Simulation summary

* tetragonal Cs2MgI4 (No. 139): r2SCAN meta-GGA formation energy per atom -1.69 eV atom⁻¹
* cubic BaLu2O4 (No. 227), mobile holes (h⁺): HSE06 + spin-orbit coupling maximum power factor divided by relaxation time at room temperature 30 ×10¹⁰ W/(m K² s), maximum power factor divided by relaxation time at 600 K 49 ×10¹⁰ W/(m K² s), maximum power factor divided by relaxation time at 900 K 52 ×10¹⁰ W/(m K² s)
* Ti2TaS6 (P-31m): r2SCAN meta-GGA crystal density 4.27 g cm⁻³, energy relative to the most stable decomposition products -4 meV per atom, E_coh per atom 5.30 eV atom⁻¹, electronic density of states at the Fermi level N(E_F) 0.42 per eV per atom
* ν-DyBO3: r2SCAN meta-GGA elastic stiffness constant C24 -3.6 GPa, elastic stiffness constant C25 -16.5 GPa, elastic stiffness constant C26 -59.6 GPa, elastic stiffness constant C34 -34.4 GPa, elastic stiffness constant C35 -54.0 GPa, elastic stiffness constant C36 6.5 GPa
* ScNb0.5Ta0.5O4 (No. 13), randomly mixed alloy: r2SCAN meta-GGA mixing enthalpy ΔH_mix 0.0 meV per atom, mixing enthalpy interaction parameter 0.000 eV per shared site, crystal density 5.85 g cm⁻³, relative volume of mixing ΔV_mix/V_Vegard 0.0 %
* triclinic C7H5NS5 (No. 2), -1% uniaxial strain along [100]: r2SCAN+D4 (remark: doubtful) hole eff. mass (directional harmonic avg.) 1.708 m₀
* Mg2Pd3As2 (C2/m): r2SCAN meta-GGA plasma frequency ω_p 3.97 eV, rms electron group velocity at E_F 5.41 ×10⁵ m/s, ρ·λ 17.9 ×10⁻¹⁶ Ω m², lowest Drude plasma frequency 3.13 eV, maximum plasma frequency 4.51 eV, product of bulk resistivity and mean free path (ρ_0λ) along the optimal axis 13.9 ×10⁻¹⁶ Ω m²
* monoclinic (H3O)(HF)F (No. 14): r2SCAN+rVV10 elastic stiffness constant C44 11.0 GPa, elastic stiffness constant C55 13.0 GPa, elastic stiffness constant C66 9.2 GPa, elastic stiffness constant C15 -2.5 GPa, elastic stiffness constant C25 -0.3 GPa, elastic stiffness constant C35 -1.8 GPa
* Pb2Te3 (C2/c): r2SCAN + spin-orbit coupling (remark: The undoped crystal's own electrons and holes change the coefficient by 10 μV/K or more up to 10¹⁸ per cm³ at 300 K, up to 10¹⁹ at 600 K and up to 10²⁰ at 900 K, and the second set's often at heavier doping and lower temperature too. Those values hang on the gap, and on giving electrons and holes the same relaxation time. r2SCAN usually makes a gap too narrow. HSE06 gives these bands a gap of 0.42 eV) relaxation-time-normalized electrical conductivity of the undoped crystal at room temperature 0.016 ×10¹⁸ per Ω m s, relaxation-time-normalized electrical conductivity of the undoped crystal at 600 K 0.70 ×10¹⁸ per Ω m s, relaxation-time-normalized electrical conductivity of the undoped crystal at 900 K 3.0 ×10¹⁸ per Ω m s
* monoclinic Na3FeO3 (No. 14): r2SCAN+U magnetic moment per atom 0.00 μB/atom
* tetragonal ZrTa2Ir9 (No. 123): r2SCAN meta-GGA Re(ε) at 633 nm 18, ε″(633 nm) 21
* orthorhombic ZnCoGeO4 (No. 63): r2SCAN+U absolute value of eQV_zz/h at the cobalt nucleus 94.1 MHz, highest NQR transition frequency for Co 19.8 MHz, EFG V_zz (Ge) 4.19 ×10²¹ V/m², (V_xx − V_yy)/V_zz at the Ge site 0.03, absolute value of eQV_zz/h at the germanium nucleus 19.9 MHz, highest NQR transition frequency for Ge 3.31 MHz